Gd₃GaO₆ [Cm, no. 8] was studied in SevenNet-0 (machine-learned potential), where its cell volume equals 313.7 Å³, its number of atoms in the cell equals 20 and its volume per atom equals 15.69 Å³.

NaLa₂TaS₆ [P2₁/c, no. 14] was studied in MACE-MPA-0+D3(BJ) (machine-learned potential), where its cell volume equals 443.5 Å³, its number of formula units Z equals 2 and its volume per atom equals 22.18 Å³.

Within GGA-PBEsol, LaPdSb [P6₃/mmc, no. 194] is found to have a cell volume (Z = 4) of 294.7 Å³.

Within OFR2, CdPbBi₂ [I-42d, no. 122] is found to have a cell volume (Z = 4) of 619.7 Å³ and a volume per atom of 38.73 Å³.

Ni2Se3 [P21/m] was studied in r²SCAN, where its cell volume (Z = 2) equals 175.4 Å³.

Within r²SCAN+U, CuMgV₂O₆ [P2₁/c, no. 14] is found to have a cell volume (Z = 4) of 438.4 Å³ and a volume per atom of 10.96 Å³.

Within GGA-PBEsol, epsilon-Ti₂N is found to have a cell volume (6 atoms) of 72.18 Å³.

Within GGA-PBEsol, TiTaC2 [R-3m] is found to have a cell volume (hexagonal axes, Z = 3) of 125.7 Å³.

Within LDA, rocksalt LaTe is found to have a cell volume of 255.3 Å³ and a number of formula units Z of 4.

Li₂ZnMo₂O₈ [R3, no. 146] was studied in r²SCAN, where its cell volume (hexagonal axes) equals 1763 Å³, its number of atoms in the cell equals 117 and its volume per atom equals 15.07 Å³.

Within LDA, C₂BiSbO₆ [R3m, no. 160] is found to have a cell volume (hexagonal axes, 30 atoms) of 372.1 Å³.

Within HSE, TiNbO4 [Cmmm] is found to have a cell volume (12 atoms) of 131.4 Å³ and a volume per atom of 10.95 Å³.

YInGeSiO₇ [P1, no. 1] was studied in SevenNet-0 (machine-learned potential), where its cell volume (11 atoms) equals 147.2 Å³.

Within r²SCAN, CrRuRh₆ [P4/mmm, no. 123] is found to have a cell volume (8 atoms) of 109.1 Å³.

Within HSE, Zr₂CrHf₂Mn [Cmcm, no. 63] (remark: doubtful: it relaxed to a cell whose proportions differ from the given one's by over 8%) is found to have a cell volume of 454.9 Å³ and a number of atoms in the cell of 24.

Hf₇Ir(P₂O₇)₈ [P1, no. 1] was studied in r²SCAN, where its cell volume (Z = 1) equals 1138 Å³ and its volume per atom equals 14.22 Å³.

Within r²SCAN+D4, PICl₆ [P1, no. 1] is found to have a cell volume (Z = 2) of 516.0 Å³.

Within r²SCAN+rVV10, NaPbBi [Cmmm, no. 65] is found to have a cell volume (Z = 4) of 345.6 Å³.

MgZn₂S₂Se [I4mm, no. 107] was studied in GGA-PBEsol, where its cell volume (12 atoms) equals 219.3 Å³.

TbPtSn [Pnma, no. 62] was studied in r²SCAN, where its cell volume equals 262.7 Å³ and its number of formula units Z equals 4.

Within r²SCAN, HfAu₅ [Cmmm, no. 65] is found to have a cell volume (12 atoms) of 216.6 Å³.

KAgF₃ [Pnma, no. 62] was studied in HSE, where its cell volume equals 332.4 Å³ and its number of formula units Z equals 4.

ordered Ge₀.₇₅Si₀.₂₅ [P6₃mc, no. 186] was studied in GFN1-xTB (tight binding), where its cell volume equals 189.7 Å³ and its number of atoms in the cell equals 8.

Within r²SCAN, Al₃BC [P6₃cm, no. 185] is found to have a cell volume (30 atoms) of 361.5 Å³.